Within r²SCAN+rVV10, C10H10ClN3O2S in P-1, triclinic is found to have a volume of the conventional unit cell of 552.4 Å³, a number of formula units Z of 2 and a volume per atom of 10.23 Å³. AlNiP in P4/nmm was studied in OFR2, where its conventional cell volume equals 78.35 Å³, its number of formula units Z equals 2 and its volume per atom equals 13.06 Å³. Within r²SCAN+rVV10, FeCN3H6S2 in P-1 is found to have a unit cell volume (26 atoms) of 304.7 Å³. Within PW91, Cs4BiTaCl12 in P-3m1, trigonal is found to have a cell volume V (18 atoms) of 635.9 Å³. CdIn2GeAs4 in I-42m, tetragonal was studied in r2SCAN meta-GGA, where its volume of the unit cell (Z = 2) equals 430.2 Å³ and its volume per atom equals 26.89 Å³. Within DFT (PBEsol), La2C in R-3m, rhombohedral is found to have a unit cell volume (hexagonal axes) of 239.0 Å³ and a number of atoms in the cell of 9. Within DFT (PBEsol), Pd6InBi2 in P-62m is found to have a cell volume of 158.3 Å³, a number of atoms in the cell of 9 and a volume per atom of 17.59 Å³. L12 Ag3Au in Pm-3m was studied in PET-OMAD-S (machine-learned potential), where its unit cell volume (Z = 1) equals 66.59 Å³. Ga3Ti2AlO9 in P-3m1, trigonal was studied in MACE-MPA-0 (machine-learned potential), where its cell volume V equals 185.3 Å³, its number of formula units Z equals 1 and its volume per atom equals 12.35 Å³. MgZnSnO4 in Imma, orthorhombic was studied in DFT (PBEsol), where its volume of the unit cell (28 atoms) equals 321.8 Å³. zinc-blende HfC in F-43m, cubic was studied in DFT (PBEsol) (remark: doubtful), where its volume of the conventional unit cell (8 atoms) equals 124.6 Å³ and its volume per atom equals 15.58 Å³. Na4BaTe3 in R-3m was studied in r²SCAN+rVV10, where its unit-cell volume (hexagonal axes) equals 825.1 Å³ and its number of atoms in the cell equals 24. Within DFT (PBEsol), Mg2PbSnTe4 in P2/m, monoclinic is found to have a unit-cell volume of 233.5 Å³, a number of formula units Z of 1 and a volume per atom of 29.18 Å³. HfNbAlC in P-3m1, trigonal was studied in PET-MAD-S 1.6 (machine-learned potential), where its volume of the conventional unit cell (8 atoms) equals 123.3 Å³. BaC2 in R-3m, rhombohedral was studied in r²SCAN+rVV10, where its conventional cell volume (hexagonal axes, 9 atoms) equals 211.4 Å³. zinc-blende ZnPo was studied in r2SCAN meta-GGA, where its cell volume V (8 atoms) equals 253.2 Å³. Sr2TiHfO6 in P4/mmm, tetragonal was studied in SevenNet-l3i5 (machine-learned potential), where its cell volume V equals 132.4 Å³ and its number of formula units Z equals 1. Within DFT (PBEsol), CrMn2Ir3 in Amm2, orthorhombic is found to have a volume of the conventional unit cell of 148.9 Å³ and a number of formula units Z of 2. Within r²SCAN+rVV10, TiTa6Mo5 in P4/mmm, tetragonal is found to have a unit cell volume of 199.0 Å³ and a number of atoms in the cell of 12. Within r2SCAN meta-GGA, MoSiGe in Cmmm, orthorhombic is found to have a volume of the conventional unit cell (Z = 4) of 170.6 Å³. Within PBEsol+D3(BJ), β-SbO2 is found to have a cell volume of 301.2 Å³, a number of atoms in the cell of 24 and a volume per atom of 12.55 Å³. Sc3Zn in Pm-3m was studied in RPBE, where its volume of the conventional unit cell (Z = 1) equals 88.82 Å³. ordered Sn0.5Ge0.5Pb2 in P3m1, trigonal was studied in r2SCAN meta-GGA, where its conventional cell volume (6 atoms) equals 225.2 Å³. Within PET-MAD-S 1.6 (machine-learned potential), MoAl2 in P2/m, monoclinic is found to have a cell volume (6 atoms) of 91.84 Å³ and a volume per atom of 15.31 Å³. Ag2MnSb2S6 in C2/m was studied in r2SCAN meta-GGA, where its conventional cell volume equals 463.5 Å³ and its number of formula units Z equals 2. AlTaO4 in C2/c, monoclinic was studied in DFT (PBEsol), where its cell volume V equals 226.0 Å³, its number of atoms in the cell equals 24 and its volume per atom equals 9.417 Å³. Within r²SCAN+U, Y16VMo15O48 in P-1, triclinic is found to have a cell volume V (Z = 1) of 984.8 Å³. PtNiGeSi in Pmn21, orthorhombic was studied in DFT-LDA, where its volume of the unit cell (8 atoms) equals 111.0 Å³. FePd3In in Cmmm, orthorhombic was studied in r2SCAN meta-GGA, where its unit-cell volume equals 310.6 Å³ and its number of atoms in the cell equals 20. LaIrGa3 in I4mm, tetragonal was studied in vdW-DF-C09, where its unit cell volume (10 atoms) equals 196.6 Å³. Within DFT-LDA, Mg2Co3Ni3C2 in P-4m2 is found to have a cell volume V of 102.5 Å³ and a number of formula units Z of 1. Within DFT (PBEsol), LaRu2P2 in Fmmm, orthorhombic (remark: doubtful: it relaxed to a cell whose proportions differ from the given one's by over 8%) is found to have a cell volume (20 atoms) of 340.8 Å³.